Computed values

Crystal, Space group, Functional, Result
monoclinic Rb3Ce2MgS6, C2/m, r2SCAN+rVV10, Drude plasma frequency 0.14 eV; Fermi velocity v_F (rms) 0.12 ×10⁵ m/s; electrical resistivity times electron MFP 335 ×10⁻¹⁶ Ω m²; minimum unscreened plasma frequency 0.03 eV; largest intraband plasma frequency 0.17 eV; resistivity–mean free path product along the best axis 224 ×10⁻¹⁶ Ω m²
beta-MgPd3, Pm-3m, DFT-r2SCAN, Drude plasma frequency 5.98 eV; Fermi velocity v_F (rms) 4.78 ×10⁵ m/s; electrical resistivity times electron MFP 8.32 ×10⁻¹⁶ Ω m²
tetragonal NpMo2O6, P42/mnm, r2SCAN+U, Drude plasma frequency 1.16 eV; Fermi velocity v_F (rms) 1.83 ×10⁵ m/s; electrical resistivity times electron MFP 73.0 ×10⁻¹⁶ Ω m²; minimum unscreened plasma frequency 1.12 eV; largest intraband plasma frequency 1.25 eV; resistivity–mean free path product along the best axis 53.9 ×10⁻¹⁶ Ω m²
hexagonal Sc4InC2Sb, P-6m2, DFT-r2SCAN, Drude plasma frequency 4.25 eV; Fermi velocity v_F (rms) 6.38 ×10⁵ m/s; electrical resistivity times electron MFP 21.7 ×10⁻¹⁶ Ω m²; minimum unscreened plasma frequency 0.38 eV; largest intraband plasma frequency 5.20 eV; resistivity–mean free path product along the best axis 14.6 ×10⁻¹⁶ Ω m²
CaPt5Sb, R-3, DFT-r2SCAN, Drude plasma frequency 2.36 eV; Fermi velocity v_F (rms) 2.23 ×10⁵ m/s; electrical resistivity times electron MFP 23.1 ×10⁻¹⁶ Ω m²; minimum unscreened plasma frequency 2.35 eV; largest intraband plasma frequency 2.38 eV; resistivity–mean free path product along the best axis 22.2 ×10⁻¹⁶ Ω m²
rhombohedral TiSeS, R3m, r2SCAN+rVV10, Drude plasma frequency 1.35 eV; Fermi velocity v_F (rms) 3.31 ×10⁵ m/s; electrical resistivity times electron MFP 103 ×10⁻¹⁶ Ω m²; minimum unscreened plasma frequency 0.45 eV; largest intraband plasma frequency 1.62 eV; resistivity–mean free path product along the best axis 74.9 ×10⁻¹⁶ Ω m²
monoclinic ZrCrMn, Pm, DFT-r2SCAN, Drude plasma frequency 2.19 eV; Fermi velocity v_F (rms) 2.13 ×10⁵ m/s; electrical resistivity times electron MFP 23.0 ×10⁻¹⁶ Ω m²; minimum unscreened plasma frequency 1.82 eV; largest intraband plasma frequency 2.77 eV; resistivity–mean free path product along the best axis 14.8 ×10⁻¹⁶ Ω m²
orthorhombic Zr5Ga2Si2, Cmce, DFT-r2SCAN, Drude plasma frequency 2.56 eV; Fermi velocity v_F (rms) 2.82 ×10⁵ m/s; electrical resistivity times electron MFP 22.9 ×10⁻¹⁶ Ω m²; minimum unscreened plasma frequency 1.62 eV; largest intraband plasma frequency 3.04 eV; resistivity–mean free path product along the best axis 16.8 ×10⁻¹⁶ Ω m²